DFT results

SrLa2Nb2WO12 [P21/c] by DFT (r2SCAN) -> cell volume V (Z = 4) 1030 Å³